DFT results

| compound | space group | method | result |
|---|---|---|---|
| orthorhombic BaCaTaN3 | Cmcm | r2SCAN | conventional cell volume 398.4 Å³; number of formula units Z 4 |
| cubic NiTc2O8 | P2_13 | r2SCAN+U | conventional cell volume 704.0 Å³; number of atoms in the cell 44 |
| VW2C2N | Amm2 | PBEsol | conventional cell volume (12 atoms) 116.4 Å³ |
| monoclinic InBi2 | P2_1/m | r2SCAN+rVV10 | conventional cell volume (6 atoms) 191.1 Å³ |
| hexagonal Zr4RuAlC2 | P-6m2 | LDA | conventional cell volume 126.3 Å³; number of atoms in the cell 8 |
| tetragonal ordered In0.2Al0.8Sb0.4As0.6 | I-4m2 | r2SCAN+SOC | conventional cell volume 529.7 Å³; number of atoms in the cell 20; volume per atom 26.49 Å³ |
| Sc2Si5Sb3 | Cm | r2SCAN+rVV10 | conventional cell volume (Z = 2) 485.2 Å³; volume per atom 24.26 Å³ |
| RbLiZnS2 | F222 | PBEsol | conventional cell volume 417.1 Å³; number of formula units Z 4 |
| GaB3As4 | R3m | LDA | conventional cell volume (hexagonal axes) 368.1 Å³; number of formula units Z 3 |
| hexagonal tantalum(IV) carbide | P6_3/mmc | BLYP | conventional cell volume 54.40 Å³; number of atoms in the cell 4 |
| BaSrZn | P4/mmm | r2SCAN+SOC | conventional cell volume 243.7 Å³; number of formula units Z 2; volume per atom 40.62 Å³ |
| monoclinic Sc3BiSeS5 | P2_1/m | r2SCAN | conventional cell volume 431.0 Å³; number of formula units Z 2; volume per atom 21.55 Å³ |
| monoclinic La2Al2Se | C2/m | r2SCAN | conventional cell volume (10 atoms) 269.8 Å³; volume per atom 26.98 Å³ |
| monoclinic Pb6OSe5 | C2/m | PBE | conventional cell volume 677.5 Å³; number of formula units Z 2; volume per atom 28.23 Å³ |
| hexagonal TaNbC2 | P-6m2 | PBE | conventional cell volume 52.84 Å³; number of formula units Z 1; volume per atom 13.21 Å³ |
| rhombohedral CsKYInCl6 | R3 | optB88-vdW | conventional cell volume (hexagonal axes) 1003 Å³; number of formula units Z 3 |
| trigonal MoSiGe | P3_212 | r2SCAN | conventional cell volume 127.5 Å³; number of formula units Z 3 |
| orthorhombic Ta2RuCu | Cmmm | r2SCAN+D3(BJ) | conventional cell volume 120.7 Å³; number of atoms in the cell 8; volume per atom 15.09 Å³ |
| rhombohedral CaHfH4 | R-3m | r2SCAN | conventional cell volume (hexagonal axes) 183.2 Å³; number of formula units Z 3 |
| rutile MnF2 | P42/mnm | CHGNet 0.3.0 (machine-learned potential) | conventional cell volume 82.37 Å³; number of formula units Z 2 |
| PbSi3C2Ge2 | Cmm2 | r2SCAN | conventional cell volume (16 atoms) 269.7 Å³ |
| orthorhombic CsAg2Cl3 | Immm | r2SCAN | conventional cell volume 340.8 Å³; number of atoms in the cell 12 |
| cubic Ti3SiC4 | P-43m | r2SCAN | conventional cell volume (8 atoms) 99.69 Å³; volume per atom 12.46 Å³ |
| monoclinic RbC2N2Br | C2/m | WC | conventional cell volume 350.6 Å³; number of atoms in the cell 12; volume per atom 29.22 Å³ |